Computed values

According to GGA-PBE, CoNi2Be4B3 in Cmc2_1 has a magnetic moment of 0.00 μB per formula unit. At the r²SCAN+rVV10 level, Ti3S2Br6 in P-3m1 (remark: the magnetic order is undecided) shows a magnetic moment of 2.00 μB per formula unit. According to PBE+U, K2CrAuF8 in Immm (remark: another spin order may be lower) has a magnetic moment of 3.0 μB per formula unit. According to vdW-DF3-opt2, LaNiO2 in P4/mmm (remark: in its own antiferromagnetic order) has a magnetic moment of 0.00 μB per formula unit. According to HSEsol, TlPbBr3 in Cmcm has a magnetic moment of 0.00 μB per formula unit. According to r²SCAN+D4, NbOCl3 in P-421m has a magnetic moment of 0.00 μB per formula unit. At the r²SCAN level, PdAsH in Imma shows a magnetic moment of 0.00 μB per formula unit. According to r²SCAN+rVV10, La3In5 in Cmcm has a magnetic moment of 0.00 μB per formula unit. According to HSE06+D3, BrF3 in Cmc2_1 has a magnetic moment of 0.00 μB per formula unit. According to r²SCAN, Sc4FeGa3 in P4/mmm has a magnetic moment of 0.98 μB per formula unit. According to HSE, KBa3CaB3N6 in R-3m has a magnetic moment of 0.00 μB per formula unit. According to r²SCAN, WNb2Cr2N5 in Imm2 (remark: another spin order may be lower) has a magnetic moment of 4.76 μB per formula unit. According to GGA-PBEsol, FePd6Sb in P4/mmm (remark: other calculations of this phase find no net moment) has a magnetic moment of 4.54 μB per formula unit. At the mBJ level, NaMoGa2F6 in Fm-3m (remark: another spin order may be lower) shows a magnetic moment of 3.0 μB per formula unit. According to r²SCAN, Sc6Cu2Zn in Immm has a magnetic moment of 0.00 μB per formula unit. According to r²SCAN0, Rb4Re2O9 in C2/c has a magnetic moment of 0.00 μB per formula unit. According to r²SCAN, NaCaPt6Ag2B2 in P6/mmm has a magnetic moment of 0.00 μB per formula unit. According to GGA-PBEsol, FePtPdNi in Pmmm has a magnetic moment of 4.63 μB per formula unit. According to LDA (VWN), CdI2-type FeBr2 (remark: other calculations of this phase find no net moment) has a magnetic moment of 4.00 μB per formula unit. At the r²SCAN level, HfMoN in P4/nmm shows a magnetic moment of 0.00 μB per formula unit. At the HSE level, CsVO3 in Pbcm shows a magnetic moment of 0.00 μB per formula unit. According to r²SCAN+U, Co2AlO4 in Imma has a magnetic moment of 0.00 μB per formula unit. According to HSE, pyrochlore Y2Pt2O7 has a magnetic moment of 0.00 μB per formula unit. According to HSE, α-ZnP2 has a magnetic moment of 0.00 μB per formula unit.